DFT results

| formula | space group | method | net spin moment [μ_B/atom] |
|---|---|---|---|
| Mn2SiSe4 | Cmmm | r2SCAN | 0.00 |
| Nb4Fe2In5 | P2/m | r2SCAN | 0.00 |